Simulation summary

We ran PBEsol on K2 S1 Sb2 Se3 in No. 1 and found that its unit-cell volume is 250.5 Å³ and its number of formula units Z is 1.
We ran r2SCAN on rubidium orthovanadate in No. 217 and found that its volume of the conventional unit cell (16 atoms) is 324.3 Å³ and its volume per atom is 20.27 Å³.